{"compound": "Pd6ZnPb", "space_group": "P4/mmm", "system": "Cd substituting for Pb, 1 in 4", "method": "SevenNet-l3i5 (machine-learned potential)", "energy of substitution [eV]": 0.03}
{"compound": "AlGa3N4", "space_group": "P3m1", "system": "O substituting for N (site 4 of 4), 1 in 16", "method": "r²SCAN", "energy of substitution [eV]": -0.37}
{"compound": "VSi3C4", "space_group": "P3m1", "system": "P_{C} (site 3 of 4), 1 in 16", "method": "SevenNet-0 (machine-learned potential)", "energy of substitution [eV]": 1.28}
{"compound": "ordered In0.25Ga0.75S", "space_group": "P3m1", "system": "Sn_{Ga} (site 1 of 3), 1 in 12", "method": "SevenNet-l3i5+D3(BJ) (machine-learned potential)", "energy of substitution [eV]": 0.44}